Computed values

tetragonal CuCdGaS3 (No. 122), light: lamp, lifetime: 1, gap: HSE06, bands: semilocal
functional: HSE06, with r²SCAN's spin-orbit correction
theoretical energy gap of the cell's light-absorbing material: 1.89 eV

orthorhombic RbCuS (No. 63), light: 450, lifetime: 1, gap: HSE06, bands: semilocal
functional: HSE06, with r²SCAN's spin-orbit correction
theoretical energy gap of the cell's light-absorbing material: 2.68 eV

tetragonal MgCdTe2 (No. 115)
functional: HSE06, with r²SCAN's spin-orbit correction
theoretical energy gap of the cell's light-absorbing material: 2.06 eV